Simulation summary

Within SOGGA11, Ti4AuC2As in P-6m2 is found to have a unit cell volume (Z = 1) of 111.8 Å³.